LaCdGa (No. 12)
functional: r2SCAN meta-GGA
cell volume (12 atoms): 299.9 Å³
volume per atom: 24.99 Å³

RuRhAgAl (No. 216)
functional: DFT (PBE)
cell volume: 236.3 Å³
number of atoms in the cell: 16
volume per atom: 14.77 Å³

Li$_5$RhN$_4$ (No. 83)
functional: r2SCAN meta-GGA
cell volume (10 atoms): 82.70 Å³
volume per atom: 8.270 Å³

L12 NbRh$_3$
functional: RPBE
cell volume (4 atoms): 59.92 Å³

Ca$_3$Al$_2$Te$_6$ (No. 146)
functional: r2SCAN meta-GGA
cell volume (hexagonal axes): 1268 Å³
number of atoms in the cell: 33

SrCuBr$_4$ (No. 140)
functional: DFT (PBEsol)
remark: doubtful
cell volume (24 atoms): 679.9 Å³

ZnHfO$_3$ (No. 161)
functional: SevenNet-l3i5 (machine-learned potential)
cell volume (hexagonal axes): 356.6 Å³
number of formula units Z: 6

Ta$_3$Mo$_{13}$ (No. 38)
functional: r2SCAN meta-GGA
cell volume: 513.0 Å³
number of formula units Z: 2

Na$_2$PuO$_2$Cl$_4$ (No. 12)
functional: r2SCAN meta-GGA
cell volume (18 atoms): 418.9 Å³
volume per atom: 23.27 Å³

Pb2STe (R-3m)
functional: SevenNet-l3i5 (machine-learned potential)
cell volume (hexagonal axes): 372.3 Å³
number of atoms in the cell: 12
volume per atom: 31.02 Å³

SrZnNi(PO$_4$)$_2$ (No. 2)
functional: r2SCAN+U
cell volume: 306.3 Å³
number of atoms in the cell: 26

CaTa$_2$N$_4$ (No. 40)
functional: r2SCAN meta-GGA
cell volume: 336.3 Å³
number of atoms in the cell: 28

NiAsTe (No. 198)
functional: r2SCAN+rVV10
cell volume: 222.4 Å³
number of atoms in the cell: 12
volume per atom: 18.53 Å³

PdAuSn$_8$ (No. 21)
functional: r2SCAN meta-GGA
cell volume (Z = 2): 495.6 Å³
volume per atom: 24.78 Å³

Cd$_3$ZnN (No. 221)
functional: SCAN
cell volume: 94.96 Å³
number of formula units Z: 1

NOF (P212121)
functional: HSE06+D3
cell volume (12 atoms): 197.5 Å³